First-principles data

Formula, Symmetry, System, Method, Result
ordered In0.875Ga0.125P, "F-43m, No. 216", "C_P, at (0.88, 0.88, 0.88), Wyckoff 16e, for the growth condition that minimizes the defect's E_f", r2SCAN+rVV10 with HSE06 band edges, defect formation energy of the 0 charge state for E_F at the valence band edge 2.90 eV; defect formation energy of the -1 charge state for E_F at the valence band edge 2.95 eV
BeHgS2, "I-42d, No. 122", "Be_i, at the defect's most favorable μ limit", r2SCAN with HSE06 band edges, defect formation energy of the +2 charge state for E_F at the valence band edge -0.30 eV; defect formation energy of the 0 charge state for E_F at the valence band edge 4.00 eV
PbCa2, "Pnma, No. 62", "B_Pb, at the defect's most favorable μ limit", r2SCAN with HSE06 band edges, defect formation energy of the 0 charge state for E_F at the valence band edge 2.01 eV; defect formation energy of the -1 charge state for E_F at the valence band edge 2.02 eV
BiSiTe3, "R-3, No. 148", "Se_Te, at the defect's most favorable μ limit", r2SCAN+rVV10 with HSE06 band edges, defect formation energy of the 0 charge state for E_F at the valence band edge 0.08 eV; defect formation energy of the -2 charge state for E_F at the valence band edge 3.07 eV
VTaO5, "P2_1/c, No. 14", "v_V, at (0.15, 0.74, 0.56), Wyckoff 4e, for the growth condition that minimizes the defect's E_f", r2SCAN with HSE06 band edges, defect formation energy of the -4 charge state for E_F at the valence band edge 16.76 eV; defect formation energy of the -5 charge state for E_F at the valence band edge 18.79 eV
anhydrite (CaSO4), Cmcm, "interstitial H, in the growth that favours it most", r2SCAN with HSE06 band edges, defect formation energy of the +1 charge state for E_F at the valence band edge -1.75 eV; defect formation energy of the 0 charge state for E_F at the valence band edge 3.04 eV; defect formation energy of the -1 charge state for E_F at the valence band edge 6.84 eV
Ba2ScO3F, I4mm, "Ba vacancy, site 2a at 0 0 0, in the growth that favours it most", r2SCAN with HSE06 band edges, defect formation energy of the +2 charge state for E_F at the valence band edge 3.66 eV; defect formation energy of the 0 charge state for E_F at the valence band edge 4.32 eV; defect formation energy of the -1 charge state for E_F at the valence band edge 4.41 eV; defect formation energy of the -2 charge state for E_F at the valence band edge 5.36 eV
MoTmO4F, "C2/m, No. 12", "N_O, lattice site 8j, frac. coords. 0.21 0.31 0.16, grown under conditions where the defect forms most readily", r2SCAN with HSE06 band edges, defect formation energy of the +3 charge state for E_F at the valence band edge 1.16 eV; defect formation energy of the +2 charge state for E_F at the valence band edge 0.78 eV; defect formation energy of the +1 charge state for E_F at the valence band edge 1.82 eV; defect formation energy of the 0 charge state for E_F at the valence band edge 3.63 eV; defect formation energy of the -1 charge state for E_F at the valence band edge 6.12 eV